Computed values

HfCuP2 (P4/nmm); DFT (r2SCAN); density of states at the Fermi energy including spin-orbit interaction 0.31 per eV per atom; cohesion energy calculated with SO coupling 4.93 eV per atom
Sc4PdZn2Al (R-3m); DFT (r2SCAN); electron occupation of the 3p subshell per aluminum atom 2.9; occupied Al 3p band center relative to the Fermi level -2.35 eV
ZrP2O6F2 (P-3m1), two-dimensional crystal, 2 layers; r2SCAN+D3(BJ)-ATM; surface ionization potential (IP) 8.3 eV
Rb2LiAlAs2 (P-4m2); HSE06+D3; calculated E_gap 1.3 eV
SrNiF4, (010)-cut slab, about 7 Å thick (on the ordered crystal's own axes), with Cl for the outermost F; DFT (PBEsol); average nearest-neighbor distance ⟨dNN⟩ 2.091 Å; out-of-plane distance between the outermost atoms 6.701 Å; nearest-neighbor distance between a substituted site and the rest of the film 2.255 Å
β-gallium; DFT (r2SCAN) (remark: relaxed again into space group Cmcm); 300 K resistivity of 8-nm-wide square nanowires from r2SCAN, corrected for spin-orbit interaction where applicable 15.0 uOhm cm; Drude momentum relaxation time of electrons at room temperature in r2SCAN, with any spin-orbit coupling correction included 4.4 fs; electrical resistivity due to phonon scattering at 77 K in the Ziman approximation, using r2SCAN with any correction for spin-orbit interaction 2.09 uOhm cm; unscreened free-carrier plasma energy (r2SCAN meta-GGA, any SOC correction included) 10.67 eV; relative increase in electron-phonon resistivity with temperature at room temperature in r²SCAN (spin-orbit correction included, if any) 0.343 % per K; resistivity anisotropy ρ_max/ρ_min 1.54
Sc3Au2Ga3 (P-62m); DFT (r2SCAN); imaginary part of the interband dielectric function at 0.5 eV 76; imaginary part of the interband dielectric function at 0.75 eV 58; imaginary part of the interband dielectric function at 1 eV 49; imaginary part of the interband dielectric function at 1.25 eV 38; imaginary part of the interband dielectric function at 1.5 eV 30; imaginary part of the interband dielectric function at 2 eV 15
Rb2Re3S6 (C2/c); r2SCAN + spin-orbit coupling; spin splitting of the valence band 0.00 meV; valence-band spin-splitting coefficient α 0.00 eV Å; spin-orbit-induced spin splitting in the conduction band 0.00 meV; spin-splitting coefficient α for conduction electrons 0.00 eV Å
PbSnTe2 (R-3m), holes in the valence band; r2SCAN + spin-orbit coupling (remark: The undoped crystal's own electrons and holes change the coefficient by 10 μV/K or more up to 10¹⁸ per cm³ at 300 K, up to 10¹⁹ at 600 K and up to 10²⁰ at 900 K, and the second set's often at heavier doping and lower temperature too. Those values hang on the gap, and on giving electrons and holes the same relaxation time. r2SCAN usually makes a gap too narrow. HSE06 gives these bands a gap of 0.06 eV); maximum power factor divided by relaxation time at room temperature 50 ×10¹⁰ W/(m K² s); maximum power factor divided by relaxation time at 600 K 120 ×10¹⁰ W/(m K² s); maximum power factor divided by relaxation time at 900 K 170 ×10¹⁰ W/(m K² s)
In4NSb3 (I-42m); AM05; atomic volume 29 Å³/atom
Au2(SeO3)2(SeO4) (Cmc21), Co on Au's site, in equilibrium with the phases into which the crystal would decompose; r2SCAN+rVV10 with HSE06 band edges; ΔEf(q = +1) with the Fermi energy at the VBM 0.24 eV; ΔEf(q = 0) with the Fermi energy at the VBM 0.97 eV; ΔEf(q = -1) with the Fermi energy at the VBM 3.33 eV
MnRhAu2 (P4/mmm); DFT (r2SCAN); ωp 4.69 eV; square root of the mean-square Fermi velocity 4.95 ×10⁵ m/s; ρ·λ 11.8 ×10⁻¹⁶ Ω m²; lowest free-carrier plasma energy 4.41 eV; maximum plasma energy ħω_p 4.83 eV; ρλ product along the best axis 11.5 ×10⁻¹⁶ Ω m²